DFT results

Crystal & Space group & Theory & Remark & Total magnetic moment [μB per formula unit] \\
\hline
FeCdSn2SbAs3 & Cm & MS1 & not the ground state & 3.86 \\